Calculated properties

Within vdW-DF2, cubic GaMg$_{3}$O (space group Pm$\bar{3}$m, #221) is found to have a volume of the unit cell of 80.52 Å³ and a number of atoms in the cell of 5. tetragonal GeW$_{2}$ (space group I4/mmm, #139) was studied in revPBE, where its volume of the unit cell equals 94.53 Å³ and its number of formula units Z equals 2. cubic In$_{2}$Mg$_{6}$N (space group Fm$\bar{3}$m, #225) was studied in r2SCAN+D4, where its volume of the unit cell equals 684.2 Å³, its number of formula units Z equals 4 and its volume per atom equals 19.01 Å³. monoclinic AgAu$_{7}$PtPd$_{2}$ (space group Cm, #8) was studied in PET-OMat-S (machine-learned potential), where its volume of the unit cell equals 376.9 Å³, its number of atoms in the cell equals 22 and its volume per atom equals 17.13 Å³. Within DFT-PBE, Cd5SSe2Te2 (space group R3m) is found to have a volume of the unit cell (hexagonal axes) of 947.7 Å³, a number of formula units Z of 3 and a volume per atom of 31.59 Å³. Within PET-OMat-S (machine-learned potential), orthorhombic ordered In$_{0.25}$Al$_{0.75}$P$_{0.25}$Sb$_{0.25}$As$_{0.5}$ (space group Amm2, #38) is found to have a volume of the unit cell of 411.7 Å³, a number of atoms in the cell of 16 and a volume per atom of 25.73 Å³. tetragonal ordered CdTe$_{0.5}$S$_{0.5}$ (space group P$\bar{4}$m2, #115) was studied in PBE+D3(BJ), where its volume of the unit cell (4 atoms) equals 117.3 Å³. cubic SrMg$_{3}$ (space group Fm$\bar{3}$m, #225) was studied in PET-OMAD-S (machine-learned potential), where its volume of the unit cell (Z = 4) equals 439.4 Å³. Within DFT-PBEsol, tetragonal MnCu$_{4}$Te$_{4}$ (space group I$\bar{4}$2m, #121) is found to have a volume of the unit cell (Z = 2) of 402.3 Å³. Within DFT-PBEsol, cubic AuFe$_{3}$ (space group Pm$\bar{3}$m, #221) is found to have a volume of the unit cell of 50.91 Å³ and a number of formula units Z of 1. zinc-blende GaAs (space group F-43m) was studied in bond-order (force field), where its volume of the unit cell (Z = 4) equals 181.7 Å³ and its volume per atom equals 22.71 Å³. monoclinic GaIn$_{2}$Ag$_{9}$ (space group P2/m, #10) was studied in MACE-MPA-0 (machine-learned potential) (remark: doubtful), where its volume of the unit cell equals 222.6 Å³ and its number of formula units Z equals 1. Within DFT-PBE, cubic Laves phase Cr$_{2}$Ta is found to have a volume of the unit cell of 334.3 Å³, a number of formula units Z of 8 and a volume per atom of 13.93 Å³. triclinic Ag$_{8}$SiGe$_{3}$S$_{12}$ (space group P1, #1) was studied in DFT-PBEsol, where its volume of the unit cell equals 504.9 Å³ and its number of formula units Z equals 1. Within DFT (r2SCAN), monoclinic SnSi$_{2}$Ge$_{3}$ (space group Cm, #8) is found to have a volume of the unit cell of 566.1 Å³, a number of atoms in the cell of 24 and a volume per atom of 23.59 Å³. HfRh2Cu (space group P4/mmm) was studied in rev-vdW-DF2, where its volume of the unit cell equals 59.01 Å³ and its number of formula units Z equals 1. Within DFT-PBEsol, orthorhombic ordered Hg$_{0.25}$Mg$_{0.75}$Te (space group Pmm2, #25) is found to have a volume of the unit cell of 268.8 Å³ and a number of atoms in the cell of 8. tetragonal ordered Sr$_{0.5}$Ca$_{0.5}$Mg (space group P4/mmm, #123) was studied in DFT (r2SCAN), where its volume of the unit cell equals 136.6 Å³ and its number of atoms in the cell equals 4. monoclinic Al$_{3}$PAsSb (space group Cm, #8) was studied in DFT-PBEsol, where its volume of the unit cell (12 atoms) equals 287.5 Å³ and its volume per atom equals 23.96 Å³. Within DFT (r2SCAN), monoclinic NbNaB$_{2}$O$_{6}$ (space group P2$_{1}$, #4) is found to have a volume of the unit cell (Z = 2) of 252.4 Å³. Within PET-OMat-S (machine-learned potential), orthorhombic NbVO$_{4}$ (space group Cmmm, #65) is found to have a volume of the unit cell (12 atoms) of 139.5 Å³ and a volume per atom of 11.62 Å³. rhombohedral Hg$_{2}$Mg$_{2}$SSe$_{3}$ (space group R3m, #160) was studied in PET-MAD-S 1.6 (machine-learned potential), where its volume of the unit cell (hexagonal axes) equals 649.9 Å³ and its number of formula units Z equals 3. Within DFT-PBE, monoclinic BiIn$_{2}$Au$_{3}$ (space group C2/m, #12) is found to have a volume of the unit cell of 283.5 Å³, a number of atoms in the cell of 12 and a volume per atom of 23.63 Å³. rhombohedral CdLa$_{3}$NaO$_{6}$ (space group R$\bar{3}$c, #167) was studied in r2SCANh, where its volume of the unit cell (hexagonal axes) equals 932.6 Å³, its number of formula units Z equals 6 and its volume per atom equals 14.13 Å³.